First-principles data

monoclinic InCl5 (space group P2/m, No. 10); r2SCAN+rVV10; energy above the ground-state hull: 74 meV/atom; cohesive energy Ec: 2.50 eV atom⁻¹; crystal density: 2.95 g/cm3
orthorhombic RbPbSb (space group Pnma, No. 62); r2SCAN+rVV10; energy above the ground-state hull: 0.0 meV/atom; cohesive energy Ec: 2.66 eV atom⁻¹; crystal density: 5.97 g/cm3; E_form (SOC): -0.408 eV atom⁻¹
rhombohedral La2Th5O13 (space group R3m, No. 160); r2SCAN meta-GGA; energy above the ground-state hull: 33 meV/atom; cohesive energy Ec: 7.76 eV atom⁻¹; crystal density: 8.76 g/cm3; E_form (SOC): -4.032 eV atom⁻¹
orthorhombic CsAgThS3 (space group Cmcm, No. 63); r2SCAN+rVV10; energy above the ground-state hull: 0.0 meV/atom; cohesive energy Ec: 4.92 eV atom⁻¹; crystal density: 5.55 g/cm3; E_form (SOC): -1.662 eV atom⁻¹
monoclinic Rb3DyTm2Te6 (space group C2/m, No. 12); r2SCAN+rVV10 (remark: 4f levels left out); energy above the ground-state hull: 0.0 meV/atom; crystal density: 5.84 g/cm3
rhombohedral ZnFeTi(PO4)3 (space group R3c, No. 161); r2SCAN+U; energy above the ground-state hull: 9 meV/atom; crystal density: 3.48 g/cm3
monoclinic K3AgF7 (space group Cm, No. 8); r2SCAN meta-GGA; energy above the ground-state hull: 43 meV/atom; cohesive energy Ec: 3.19 eV atom⁻¹; crystal density: 3.22 g/cm3
triclinic FeMo6Se8 (space group P1, No. 1); r2SCAN meta-GGA; energy above the ground-state hull: 23 meV/atom; cohesive energy Ec: 4.49 eV atom⁻¹; crystal density: 6.57 g/cm3
C10H17BN4O5 (space group P21); r2SCAN+rVV10; energy above the ground-state hull: 252 meV/atom; cohesive energy Ec: 4.61 eV atom⁻¹; crystal density: 1.49 g/cm3
tetragonal ThAl4C4 (space group I4/m, No. 87); r2SCAN meta-GGA; energy above the ground-state hull: 0.0 meV/atom; cohesive energy Ec: 5.97 eV atom⁻¹; crystal density: 5.72 g/cm3; E_form (SOC): -0.332 eV atom⁻¹
monoclinic V3OF5 (space group C2/m, No. 12); r2SCAN+U; energy above the ground-state hull: 31 meV/atom; crystal density: 4.10 g/cm3
orthorhombic Sr3Ga2O5Cl2 (space group P212121, No. 19); r2SCAN meta-GGA; energy above the ground-state hull: 0.0 meV/atom; cohesive energy Ec: 5.01 eV atom⁻¹; crystal density: 4.19 g/cm3
triclinic LiBa3Pu2O9 (space group P1, No. 1); r2SCAN+U; energy above the ground-state hull: 40 meV/atom; crystal density: 7.49 g/cm3
Pu2O(PO4)2 (space group C2221); r2SCAN+U; energy above the ground-state hull: 0.0 meV/atom; crystal density: 5.79 g/cm3
rhombohedral KAcTeSe (space group R3m, No. 160); r2SCAN+rVV10; energy above the ground-state hull: 10 meV/atom; cohesive energy Ec: 4.41 eV atom⁻¹; crystal density: 5.27 g/cm3; E_form (SOC): -1.913 eV atom⁻¹
rhombohedral Cd2GaSbO6 (space group R3, No. 146); r2SCAN meta-GGA; energy above the ground-state hull: 35 meV/atom; cohesive energy Ec: 4.05 eV atom⁻¹; crystal density: 7.47 g/cm3; E_form (SOC): -1.587 eV atom⁻¹
hexagonal NaMg4Os2H13 (space group P63/mmc, No. 194); r2SCAN meta-GGA; energy above the ground-state hull: 0.0 meV/atom; cohesive energy Ec: 3.12 eV atom⁻¹; crystal density: 4.65 g/cm3; E_form (SOC): -0.390 eV atom⁻¹
rhombohedral K6TeO6 (space group R-3, No. 148); r2SCAN meta-GGA; energy above the ground-state hull: 7 meV/atom; cohesive energy Ec: 3.40 eV atom⁻¹; crystal density: 3.30 g/cm3; E_form (SOC): -1.517 eV atom⁻¹
triclinic BaLaF6 (space group P-1, No. 2); r2SCAN meta-GGA; energy above the ground-state hull: 65 meV/atom; cohesive energy Ec: 5.18 eV atom⁻¹; crystal density: 5.08 g/cm3
triclinic KLaVS4 (space group P-1, No. 2); r2SCAN+rVV10; energy above the ground-state hull: 68 meV/atom; cohesive energy Ec: 4.88 eV atom⁻¹; crystal density: 3.26 g/cm3
triclinic Hf2ON2 (space group P1, No. 1); r2SCAN meta-GGA; energy above the ground-state hull: 11 meV/atom; cohesive energy Ec: 7.49 eV atom⁻¹; crystal density: 10.49 g/cm3; E_form (SOC): -2.455 eV atom⁻¹
monoclinic Ca3P14 (space group P21/c, No. 14); r2SCAN meta-GGA; energy above the ground-state hull: 40 meV/atom; cohesive energy Ec: 3.66 eV atom⁻¹; crystal density: 2.38 g/cm3
rhombohedral Li4Sc3InS8 (space group R-3m, No. 166); r2SCAN meta-GGA; energy above the ground-state hull: 24 meV/atom; cohesive energy Ec: 4.55 eV atom⁻¹; crystal density: 3.05 g/cm3
orthorhombic CuNiF5 (space group Immm, No. 71); r2SCAN+U; energy above the ground-state hull: 78 meV/atom; crystal density: 4.31 g/cm3
tetragonal Li2MnZr6Cl15 (space group I4/mmm, No. 139); r2SCAN meta-GGA; energy above the ground-state hull: 0.0 meV/atom; cohesive energy Ec: 4.43 eV atom⁻¹; crystal density: 3.40 g/cm3
rhombohedral Cs3Dy3PaS8 (space group R-3m, No. 166); r2SCAN+rVV10 (remark: 4f levels left out); energy above the ground-state hull: 2 meV/atom; crystal density: 4.98 g/cm3; total magnetic moment without the 4f contribution: 0.00 μB per formula unit; E_form (SOC): -2.117 eV atom⁻¹
monoclinic C3H3O3N2Br (space group P21/m, No. 11); r2SCAN+rVV10; energy above the ground-state hull: 672 meV/atom; cohesive energy Ec: 4.22 eV atom⁻¹; crystal density: 2.36 g/cm3
monoclinic CdSb2S3Br2 (space group C2/m, No. 12); r2SCAN+rVV10; energy above the ground-state hull: 6 meV/atom; cohesive energy Ec: 2.98 eV atom⁻¹; crystal density: 4.80 g/cm3; E_form (SOC): -0.587 eV atom⁻¹
monoclinic CuP2 (space group P21/c, No. 14); r2SCAN meta-GGA; energy above the ground-state hull: 0.0 meV/atom; cohesive energy Ec: 3.72 eV atom⁻¹; crystal density: 4.35 g/cm3; vs observed: density = 4.2 g/cm³
BaGd2S4 (space group Pnma); r2SCAN+rVV10; energy above the ground-state hull: 0.0 meV/atom; cohesive energy Ec: 5.76 eV atom⁻¹; crystal density: 5.29 g/cm3; vs observed: density = 5.19 g/cm³ (CaFe2O4 type, X-ray density)
triclinic Li5VO4 (space group P-1, No. 2); r2SCAN+U; energy above the ground-state hull: 29 meV/atom; crystal density: 3.01 g/cm3
monoclinic NaSr2ReN4 (space group P21/m, No. 11); r2SCAN meta-GGA; energy above the ground-state hull: 0.0 meV/atom; cohesive energy Ec: 4.84 eV atom⁻¹; crystal density: 5.64 g/cm3; E_form (SOC): -0.916 eV atom⁻¹